Q: What does r2SCAN give for Th₈PaNi₁₈Ir₂₇ [P6/mmm]?
A: The total magnetic moment is 0.00 μB/formula unit.

Q: What does r2SCAN give for NaRuO₃ [R3̄c]?
A: The total magnetic moment is 0.00 μB/formula unit.

Task: estimate the r2SCAN result for Ti2O(PO4)2·2H2O [P-1].
Answer: total magnetic moment 0.00 μB/formula unit

Task: estimate the LDA (VWN) result for Fe5Hg [Cmmm] (remark: another spin order may be lower).
Answer: total magnetic moment 12.03 μB/formula unit

Q: What does r2SCAN+rVV10 give for TiNS₄ [P1̄]?
A: The total magnetic moment is 0.00 μB/formula unit.

Q: What does r2SCAN give for Ra₃CaO₄ [C2/m]?
A: The total magnetic moment is 0.00 μB/formula unit.

Q: What does r2SCAN give for Heusler Au₂MnIn?
A: The total magnetic moment is 4.30 μB/formula unit.

Task: estimate the r2SCAN result for L21 Cu₂CoSn.
Answer: total magnetic moment 0.00 μB/formula unit

Task: estimate the r2SCAN+U+rVV10 result for CuNpBr₆ [C2].
Answer: total magnetic moment 2.0 μB/formula unit

Task: estimate the r2SCAN result for Bi₃S₄Cl [P2₁/m].
Answer: total magnetic moment 0.00 μB/formula unit

Q: What does PBEsol give for LiDy₄MnCd₂ [R3̄m] (remark: another spin order may be lower)?
A: The total magnetic moment is 22.01 μB/formula unit.

Task: estimate the AM05 result for CrCu₅ [Cmmm] (remark: not the ground state).
Answer: total magnetic moment 3.68 μB/formula unit

Q: What does r2SCAN give for HfTiV₂Ga₂ [Amm2]?
A: The total magnetic moment is 0.20 μB/formula unit.

Q: What does r2SCAN+rVV10 give for Cs₂GeBr₂F₄ [I4/mmm]?
A: The total magnetic moment is 0.00 μB/formula unit.

Q: What does r2SCAN give for TiC30Sb3Te6 [P3] (remark: the magnetic order is undecided)?
A: The total magnetic moment is 1.01 μB/formula unit.

Q: What does r2SCAN give for WCoPt [Imm2]?
A: The total magnetic moment is 0.00 μB/formula unit.

Task: estimate the r2SCAN result for Mo3MnB4 [Pmm2].
Answer: total magnetic moment 2.73 μB/formula unit

Q: What does rev-vdW-DF2 give for CdZnS₂ [R3m]?
A: The total magnetic moment is 0.00 μB/formula unit.

Task: estimate the MS-B86bl result for SrCaIr₂Fe₂Sn₄ [C222] (remark: not the ground state).
Answer: total magnetic moment 5.18 μB/formula unit

Task: estimate the r2SCAN+rVV10 result for BaSrSb [I4/mmm].
Answer: total magnetic moment 0.00 μB/formula unit

Q: What does HSE06 give for NiGaF₆ [R3̄] (remark: other calculations of this phase find no net moment)?
A: The total magnetic moment is 1.00 μB/formula unit.

Q: What does OFR2 give for MnAu₂Sn [Fm3̄m]?
A: The total magnetic moment is 4.23 μB/formula unit.

Q: What does PBEsol give for PdNi [R-3m]?
A: The total magnetic moment is 1.07 μB/formula unit.

Q: What does r2SCAN+rVV10 give for Ti₂CO [R3̄m]?
A: The total magnetic moment is 0.00 μB/formula unit.